{"formula": "LaAuS2", "sg": "Pc", "xc": "MACE-MPA-0+D3(BJ) (machine-learned potential)", "lowest optical phonon at the zone centre (negative if imaginary) [cm⁻¹]": 26.24}
{"formula": "Na2Li2MoO4", "sg": "C2/m", "xc": "PET-OMat-S (machine-learned potential)", "lowest optical phonon at the zone centre (negative if imaginary) [cm⁻¹]": -224.4}
{"formula": "LiAgO2", "sg": "C2/c", "xc": "HSEsol+SOC", "lowest optical phonon at the zone centre (negative if imaginary) [cm⁻¹]": 108.2}
{"formula": "Ti3In5", "sg": "Cmmm", "xc": "PBEsol", "lowest optical phonon at the zone centre (negative if imaginary) [cm⁻¹]": 84.78}
{"formula": "KBaSrO6I", "sg": "R3", "xc": "MACE-MPA-0 (machine-learned potential)", "lowest optical phonon at the zone centre (negative if imaginary) [cm⁻¹]": 93.35}
{"formula": "Fe2CoGe", "sg": "P4/mmm", "xc": "PET-OMat-S (machine-learned potential)", "lowest optical phonon at the zone centre (negative if imaginary) [cm⁻¹]": 150.7}
{"formula": "SiSSe", "sg": "C2/m", "case": "-1.5% biaxial strain in the (001) plane", "xc": "r2SCAN+D3(BJ)", "lowest optical phonon at the zone centre (negative if imaginary) [cm⁻¹]": 62.73}
{"formula": "rhombohedral graphite (C)", "sg": "R-3m", "case": "+2.25% shear strain between [1-100] and [11-20]", "xc": "BEEF-vdW", "lowest optical phonon at the zone centre (negative if imaginary) [cm⁻¹]": 859.5}
{"formula": "orthorhombic PdSi", "case": "-3.6% uniaxial strain along [001]", "xc": "PBEsol", "lowest optical phonon at the zone centre (negative if imaginary) [cm⁻¹]": 90.38}
{"formula": "AgZnGe", "sg": "F-43m", "xc": "PBEsol", "lowest optical phonon at the zone centre (negative if imaginary) [cm⁻¹]": 123.0}
{"formula": "Sn2Ge3Te5", "sg": "Immm", "xc": "PET-OMAD-S (machine-learned potential)", "lowest optical phonon at the zone centre (negative if imaginary) [cm⁻¹]": -71.46}
{"formula": "KBaBi", "sg": "F-43m", "xc": "WC", "lowest optical phonon at the zone centre (negative if imaginary) [cm⁻¹]": 80.89}